When P63/mcm Zr5Si3(10-10) on P63/mmc WSe2(0001) is calculated with r2SCAN+rVV10, the shortest distance across is 2.70 Å and the interface dipole is -0.68 eV.